Computed values

Q: What does r2SCAN+U+rVV10 give for RbTl2MoCl8 (P2/m, no. 10)?
A: The hull distance is 97 meV/atom, the mass density is 4.31 g/cc and the ΔE_f with SOC is -1.214 eV/atom.

Q: What does r2SCAN give for Rb2IF7 (C2/c, no. 15)?
A: The hull distance is 5 meV/atom, the E_coh per atom is 3.13 eV/atom, the mass density is 4.21 g/cc and the ΔE_f with SOC is -2.235 eV/atom.